Computed values

[DFT (r2SCAN)] ScTi3N4 [Cmmm]: states at the Fermi level = 0.38 per eV per atom
[DFT (r2SCAN)] ScTiRhPt [F-43m]: states at the Fermi level = 0.95 per eV per atom
[DFT (r2SCAN)] La2Sn3 [P-1]: states at the Fermi level = 0.43 per eV per atom
[DFT (r2SCAN)] BaCa4Ge3 [P4/mmm]: states at the Fermi level = 0.36 per eV per atom
[DFT (r2SCAN)] SrCa2Cu [Cmcm]: states at the Fermi level = 0.92 per eV per atom
[DFT (r2SCAN)] Ca2Pt4Zn5 [Fmmm]: states at the Fermi level = 0.23 per eV per atom
[DFT (r2SCAN)] Sr2AlRhO6 [Fm-3m]: states at the Fermi level = 0.29 per eV per atom
[DFT (r2SCAN)] HoAg2In [Fm-3m]: states at the Fermi level = 0.33 per eV per atom
[DFT (r2SCAN)] CaAg3In2 [C2/m]: states at the Fermi level = 0.35 per eV per atom
[r²SCAN+rVV10] La6Sb3TeSe2 [C2/m]: states at the Fermi level = 0.42 per eV per atom
[DFT (r2SCAN)] ZnAl2 [P-3m1]: states at the Fermi level = 0.33 per eV per atom
[DFT (r2SCAN)] Ir2Al3 [P-3m1]: states at the Fermi level = 0.55 per eV per atom
[r²SCAN+rVV10] NiPt2Se6 [C2/m]: states at the Fermi level = 0.11 per eV per atom
[DFT (r2SCAN)] yttrium [Fmm2]: states at the Fermi level = 1.10 per eV per atom
[DFT (r2SCAN)] V4W5Mo [P4/mmm]: states at the Fermi level = 0.59 per eV per atom
[DFT (r2SCAN)] Mg2Zr3Ag2 [Cmmm]: states at the Fermi level = 0.62 per eV per atom